Simulation summary

Task: estimate the r²SCAN result for monoclinic Sr3Ga2As4 (#12).
Answer: cell volume V 493.7 Å³ and number of atoms in the cell 18

Task: estimate the r²SCAN result for trigonal Nb5WC3 (#156).
Answer: cell volume V (Z = 1) 124.4 Å³